Computed values

According to PBEsol, with HSE06's band energies, boron nitride [P-6m2] (carriers: holes) has a hole mobility along the highest-mobility axis (full matrix elements) of 220 cm² V⁻¹ s⁻¹, a μ$_p$ in the basal plane of a uniaxial (tetragonal, trigonal or hexagonal) crystal of 220 cm² V⁻¹ s⁻¹, a c-axis hole mobility (tetragonal, trigonal or hexagonal crystal) of 6 cm² V⁻¹ s⁻¹, a weighted hole mobility μ(m*$_{DOS}$/m$_e$)^(3/2) of 2200 cm² V⁻¹ s⁻¹, a momentum relaxation time τ$_m$ for holes of 140 fs and a magnitude of the Seebeck coefficient at a hole concentration of 10¹⁸ cm⁻³ in that model of 670 μV/K.